Simulation summary

Within r2SCAN, orthorhombic CoAsS (cobalt sulfarsenide) [Pmn21] is found to have a per-atom electron population of the occupied Co(3d) states of 7.8, a band center ε_3d − E_VBM of occupied Co states of -2.35 eV, a per-atom electron population of the occupied As(4s) states of 1.7, a band center ε_4s − E_VBM of occupied As states of -11.45 eV, a per-atom electron population of the occupied As(4p) states of 3.3 and a band center ε_4p − E_VBM of occupied As states of -4.21 eV.
Within r2SCAN+rVV10, rhombohedral Tl4LaY3Te8 [R-3m] is found to have a per-atom electron population of the occupied Y(4d) states of 1.8, a per-atom electron population of the occupied Te(5s) states of 1.7, a band center ε_5s − E_VBM of occupied Te states of -11.10 eV, a per-atom electron population of the occupied Te(5p) states of 4.5 and a band center ε_5p − E_VBM of occupied Te states of -2.59 eV.
Within r2SCAN, TlFeHfS3 [Cmcm] is found to have a per-atom electron population of the occupied S(3p) states of 4.7 and an occupied S 3p band centre relative to E_F of -4.25 eV.
cubic Rh2AuIn [Fm-3m] was studied in r2SCAN, where its per-atom electron population of the occupied In(5p) states equals 2.1 and its occupied In 5p band centre relative to E_F equals -3.59 eV.
MgSiS3 [P21/m] was studied in r2SCAN+rVV10, where its per-atom electron population of the occupied Si(3p) states equals 2.2, its per-atom electron population of the occupied S(3p) states equals 4.9 and its band center ε_3p − E_VBM of occupied S states equals -2.39 eV.
Sc2Pt2SbAs [Pm] was studied in r2SCAN, where its per-atom electron population of the occupied Sc(3d) states equals 1.8, its band center ε_3d − E_VBM of occupied Sc states equals -2.81 eV, its per-atom electron population of the occupied Pt(5d) states equals 9.0, its band center ε_5d − E_VBM of occupied Pt states equals -4.22 eV, its per-atom electron population of the occupied Sb(5s) states equals 1.6 and its band center ε_5s − E_VBM of occupied Sb states equals -10.47 eV.
PbSnGeBr6 [P42nm] was studied in r2SCAN+rVV10, where its per-atom electron population of the occupied Pb(6s) states equals 2.0, its band center ε_6s − E_VBM of occupied Pb states equals -7.39 eV, its per-atom electron population of the occupied Pb(6p) states equals 1.4, its per-atom electron population of the occupied Sn(5s) states equals 1.9, its band center ε_5s − E_VBM of occupied Sn states equals -5.33 eV and its per-atom electron population of the occupied Sn(5p) states equals 1.4.
Within r2SCAN, tetragonal BaPd4Ga8 [I4/mmm] is found to have a per-atom electron population of the occupied Ba(5p) states of 5.9, an occupied Ba 5p band centre relative to E_F of -13.25 eV, a per-atom electron population of the occupied Pd(4d) states of 9.3, an occupied Pd 4d band centre relative to E_F of -3.54 eV, a per-atom electron population of the occupied Ga(4s) states of 1.1 and an occupied Ga 4s band centre relative to E_F of -6.37 eV.
Within r2SCAN, tetragonal BaNiIrP2 [I-4m2] is found to have a per-atom electron population of the occupied P(3p) states of 3.9 and an occupied P 3p band centre relative to E_F of -4.59 eV.
cubic Ni6Zn2B [Fm-3m] was studied in r2SCAN, where its per-atom electron population of the occupied Ni(3d) states equals 8.9, its occupied Ni 3d band centre relative to E_F equals -1.75 eV, its per-atom electron population of the occupied Zn(3d) states equals 10, its occupied Zn 3d band centre relative to E_F equals -6.94 eV, its per-atom electron population of the occupied B(2p) states equals 2.8 and its occupied B 2p band centre relative to E_F equals -4.76 eV.
tetragonal YCuOSe [P4/nmm] was studied in r2SCAN, where its per-atom electron population of the occupied Se(4p) states equals 4.9 and its band center ε_4p − E_VBM of occupied Se states equals -3.67 eV.
Within r2SCAN, hexagonal Mg3RhIn3 [P63/mmc] is found to have a per-atom electron population of the occupied Rh(4d) states of 8.8, an occupied Rh 4d band centre relative to E_F of -2.47 eV, a per-atom electron population of the occupied In(5s) states of 1.3, an occupied In 5s band centre relative to E_F of -5.49 eV, a per-atom electron population of the occupied In(5p) states of 2.4 and an occupied In 5p band centre relative to E_F of -3.03 eV.
Ca3Ag5Al6 [Pmmn] was studied in r2SCAN, where its per-atom electron population of the occupied Ag(4d) states equals 9.8, its occupied Ag 4d band centre relative to E_F equals -5.61 eV, its per-atom electron population of the occupied Al(3p) states equals 2.7 and its occupied Al 3p band centre relative to E_F equals -2.76 eV.
Within r2SCAN, tetragonal Ba2Au7Sn [P-4m2] is found to have a per-atom electron population of the occupied Ba(5p) states of 6.0, an occupied Ba 5p band centre relative to E_F of -13.65 eV, a per-atom electron population of the occupied Au(5d) states of 9.8, an occupied Au 5d band centre relative to E_F of -4.24 eV, a per-atom electron population of the occupied Sn(5s) states of 1.7 and an occupied Sn 5s band centre relative to E_F of -7.15 eV.
Within r2SCAN, orthorhombic PdAu3 [Pmmn] is found to have a per-atom electron population of the occupied Pd(4d) states of 9.5, an occupied Pd 4d band centre relative to E_F of -2.11 eV, a per-atom electron population of the occupied Au(5d) states of 9.8 and an occupied Au 5d band centre relative to E_F of -4.12 eV.
tetragonal Co4Ir3 [I4/mmm] was studied in r2SCAN, where its per-atom electron population of the occupied Co(3d) states equals 7.6, its occupied Co 3d band centre relative to E_F equals -3.22 eV, its per-atom electron population of the occupied Ir(5d) states equals 8.0 and its occupied Ir 5d band centre relative to E_F equals -3.67 eV.